First-principles data

hybrid DFT (HSE06) predicts that RuIr2ZnGa2Ge2 (Pnna) has a calculated least direct gap of 0.10 eV.

hybrid DFT (HSE06) predicts that Tm(SeO3)F (P21/c) (remark: 4f levels left out) has a calculated least direct gap of 6.01 eV and a calculated band gap with spin-orbit coupling of 5.80 eV.

hybrid DFT (HSE06) predicts that C15H14O2 (P-1) has a calculated least direct gap of 3.26 eV and a calculated band gap with spin-orbit coupling of 3.27 eV.

hybrid DFT (HSE06) predicts that Fr2Tl3Br5 (C2/m) has a calculated least direct gap of 3.62 eV, a calculated band gap with spin-orbit coupling of 3.42 eV and a calculated least direct gap with spin-orbit coupling of 3.43 eV.

hybrid DFT (HSE06) predicts that Hf2ON2 (P1) has a calculated least direct gap of 3.27 eV, a calculated band gap with spin-orbit coupling of 3.11 eV and a calculated least direct gap with spin-orbit coupling of 3.26 eV.

r2SCAN+U gives Mg2ZnNpO6 (R3) a calculated least direct gap of 2.75 eV and a calculated band gap with spin-orbit coupling of 2.28 eV.

hybrid DFT (HSE06) predicts that TlScSe2 (P63/mmc) has a calculated least direct gap of 2.10 eV.

hybrid DFT (HSE06) predicts that Sc2GeTe4 (C2/m) has a calculated least direct gap of 1.25 eV and a calculated band gap with spin-orbit coupling of 0.66 eV.